Calculated properties

In2Ti2O7 in #12; AFQMC on cohesion (against r²SCAN); change in cohesive energy on going from DFT to auxiliary-field QMC: -0.08 eV per atom
SrSn3S4 in Pm; AFQMC on cohesion (against r²SCAN); change in cohesive energy on going from DFT to auxiliary-field QMC: 0.11 eV per atom
AgSbTeSe in #156; AFQMC on cohesion (against r²SCAN+rVV10); change in cohesive energy on going from DFT to auxiliary-field QMC: -0.12 eV per atom
K2TeS4 in #12; AFQMC on cohesion (against r²SCAN+rVV10); change in cohesive energy on going from DFT to auxiliary-field QMC: -0.10 eV per atom